DFT results

| compound | space group | method | result |
|---|---|---|---|
| GeSiS4 | I-4 | LDA | lowest optical phonon at the zone centre (negative if imaginary) 105.4 cm⁻¹ |
| CaFeTeO6 | P-31c | r2SCAN+U | site moments (Fe) 3.40 μB |
| RhCuAuIn | Pmmm | r²SCAN | elastic constant (C11) 220 GPa; elastic constant (C12) 149 GPa; elastic constant (C13) 122 GPa; elastic constant (C22) 223 GPa; elastic constant (C23) 123 GPa; elastic constant (C33) 224 GPa |
| C6H8FeN8O2S2 | C2/c | r2SCAN+rVV10 | electrons per atom (filled shells, N 2p) 2.9; band centre from the valence band top (filled shells, N 2p) -6.15 eV; electrons per atom (filled shells, H 1s) 0.4; band centre from the valence band top (filled shells, H 1s) -9.51 eV; electrons per atom (filled shells, S 3p) 4.4; band centre from the valence band top (filled shells, S 3p) -3.61 eV |